DFT results

[r²SCAN] Sc3Zr3RuTe2 (P-62m): average net Bader charge per Sc atom = 1.31 e, average net Bader charge per Zr atom = 0.83 e, average net Bader charge per Ru atom = -2.88 e, average net Bader charge per Te atom = -1.78 e
[r²SCAN+U] ZnCoP2O7 (C2): average net Bader charge per Zn atom = 1.47 e, average net Bader charge per Co atom = 1.50 e, average net Bader charge per P atom = 3.90 e, average net Bader charge per O atom = -1.54 e
[r²SCAN+rVV10] Y4BiTeSe2 (P2/m): average net Bader charge per Y atom = 1.67 e, average net Bader charge per Bi atom = -1.73 e, average net Bader charge per Te atom = -1.49 e, average net Bader charge per Se atom = -1.73 e
[r²SCAN] LaCo2Ga3 (Cmcm): average net Bader charge per La atom = 1.38 e, average net Bader charge per Co atom = -0.33 e, average net Bader charge per Ga atom = -0.24 e